DFT results

With PBEsol, we obtain for CrPoI (space group P2_1/m) a magnetisation μ0M in PBEsol of 0.00 T.